PBEsol gives KCuC2 in P42/mmc, tetragonal an enthalpy of formation of 0.38 eV atom⁻¹. SevenNet-0+D3(BJ) (machine-learned potential) gives Zn6Sb3AsO12 in Pc, monoclinic an enthalpy of formation of -1.39 eV atom⁻¹. r²SCAN predicts that La2Zn3InAl4 in P-4m2, tetragonal has an enthalpy of formation of -0.47 eV atom⁻¹. r²SCAN predicts that NbWNi6 in Pmm2, orthorhombic has an enthalpy of formation of -0.18 eV atom⁻¹. LDA predicts that TiNiGe in P-62m has an enthalpy of formation of -0.73 eV atom⁻¹. r²SCAN gives Ca2RhPt2 in Immm, orthorhombic an enthalpy of formation of -0.81 eV atom⁻¹. vdW-DF-cx predicts that ZrRh2 in Fd-3m, cubic has an enthalpy of formation of -0.61 eV atom⁻¹. r2SCAN+rVV10 gives Hf2TeO6 in P21/c, monoclinic an enthalpy of formation of -2.90 eV atom⁻¹. r2SCAN+rVV10 gives ZnAl6As4Se4 in I-42m, tetragonal an enthalpy of formation of -0.77 eV atom⁻¹. r2SCAN+D4 predicts that Nb2TeSe3I4 in P1, triclinic has an enthalpy of formation of -0.64 eV atom⁻¹. r²SCAN gives Ti2(CN2)3 in P6322, hexagonal an enthalpy of formation of -0.53 eV atom⁻¹. r²SCAN predicts that Y2Co3Ge in R-3m, rhombohedral has an enthalpy of formation of -0.29 eV atom⁻¹. r²SCAN predicts that Ga3TeS3 in I-43m, cubic has an enthalpy of formation of -0.48 eV atom⁻¹. r²SCAN gives a random substitutional alloy of AgAlxSc1−xO2 (x = 0.233) in R-3m, rhombohedral an enthalpy of formation of -2.40 eV atom⁻¹. r²SCAN predicts that NpPu3S4 in Pm-3m, cubic has an enthalpy of formation of -2.13 eV atom⁻¹. r²SCAN gives Sc5RhAg4 in P4/mmm, tetragonal an enthalpy of formation of -0.42 eV atom⁻¹. SCAN gives alpha-NaFeO2-type KBiSe2 an enthalpy of formation of -0.83 eV atom⁻¹. r2SCAN+rVV10 predicts that SrGe2S5 in Fd-3m, cubic has an enthalpy of formation of -0.94 eV atom⁻¹. r2SCAN0 predicts that Ba3Zr2O7 in I4/mmm has an enthalpy of formation of -3.52 eV atom⁻¹. r²SCAN predicts that MgNi2Ga5 in Immm, orthorhombic has an enthalpy of formation of -0.21 eV atom⁻¹. r2SCAN+rVV10 predicts that a random substitutional alloy of PbxFe1−xS (x = 0.938) in Fm-3m, cubic has an enthalpy of formation of -0.63 eV atom⁻¹. r2SCAN+U gives La2TbTiO6 in P21/m, monoclinic an enthalpy of formation of -3.67 eV atom⁻¹. r²SCAN predicts that CrSn3(PO4)6 in R3, rhombohedral has an enthalpy of formation of -2.10 eV atom⁻¹. r²SCAN predicts that Na3TlF7 in Cm, monoclinic has an enthalpy of formation of -2.34 eV atom⁻¹.